Computed values

Zr₄PdHg (space group P4/mmm) by BLYP => cell volume V (Z = 1) 134.6 Å³, volume per atom 22.43 Å³
Co₂GeSi (space group P2₁) by SevenNet-l3i5 (machine-learned potential) => volume of the conventional unit cell (8 atoms) 93.48 Å³
Dy₂Mn₄NiSi₄ (space group C2/m) by DFT (PBE) => unit cell volume (22 atoms) 338.6 Å³
Ca₈NiPd₂ (space group Cm) by r2SCAN meta-GGA => unit cell volume 675.6 Å³, number of formula units Z 2
Ba16BiP7O24N8 (space group Cm) by r2SCANh => cell volume V 1848 Å³, number of atoms in the cell 112, volume per atom 16.50 Å³
Pt₁₀InGa₅ (space group P2/m) by DFT (PBEsol) => unit-cell volume 241.4 Å³, number of formula units Z 1, volume per atom 15.09 Å³
Ge₃Si₃N₈ (space group R3) by DFT (PBE) => unit-cell volume (hexagonal axes) 448.0 Å³, number of formula units Z 3
Na₂MgCuF₆ (space group R3) by SevenNet-0 (machine-learned potential) => volume of the conventional unit cell (hexagonal axes, Z = 6) 741.9 Å³
Cs₂SnBr₄Cl₂ (space group I4/mmm) by DFT (PBEsol) => volume of the unit cell 608.0 Å³, number of formula units Z 2
TiIr7 (space group Fm-3m) by r2SCAN+rVV10 => unit cell volume 455.7 Å³, number of formula units Z 4, volume per atom 14.24 Å³
Zr₂TaN₃ (space group Immm) by DFT (PBEsol) => unit cell volume (12 atoms) 135.5 Å³
LaMnSiN (space group P4/nmm) by r2SCAN meta-GGA => cell volume (Z = 2) 129.6 Å³
CsRb₂Au₃SbAs (space group Cm) by DFT (PBEsol) => volume of the conventional unit cell 504.8 Å³, number of atoms in the cell 16
KTlTcF₆ (space group P3̄1c) by r2SCAN meta-GGA => unit cell volume 337.1 Å³, number of atoms in the cell 18
PbLa₂Se₃ (space group P3̄m1) by BLYP => unit cell volume (Z = 1) 189.3 Å³
Ag6Au2Ga (space group C2/m) by r2SCAN meta-GGA => unit cell volume (Z = 2) 312.1 Å³